Computed values

| Crystal | Symmetry | Case | Functional | Median speed (heat carriers along the worst direction) [km/s] | Median lifetime (heat carriers along the worst direction) [ps] |
|---|---|---|---|---|---|
| MgZrCl6 | P-31c | at 300 K | r2SCAN+rVV10 | 1.4 | 9.5 |
| LaMoO4 | Cmcm, #63 | at 600 K | r2SCAN+U | 1.8 | 3.3 |